Computed values

Q: What does AM05 give for rhombohedral V2NbC2 (R-3m)?
A: The cell volume V (hexagonal axes) is 164.0 Å³, the number of formula units Z is 3 and the volume per atom is 10.93 Å³.

Task: estimate the GGA-PBEsol result for rhombohedral InNaO2 (R-3m).
Answer: cell volume V (hexagonal axes, 12 atoms) 149.5 Å³

Task: estimate the GGA-PBEsol result for monoclinic PtBa6As2 (C2/m).
Answer: cell volume V 862.8 Å³, number of atoms in the cell 18 and volume per atom 47.94 Å³

Task: estimate the r²SCAN result for rhombohedral EuHfB2O6 (R-3).
Answer: cell volume V (hexagonal axes, Z = 3) 362.7 Å³